Calculated properties

Calculations on L12 MnPd3 (Pm-3m) with DFT (PBEsol) yield an electronic mean free path λ at T = 300 K weighted by contribution to the current of 11 nm and a magnitude of the current spin polarization of 0.0 %.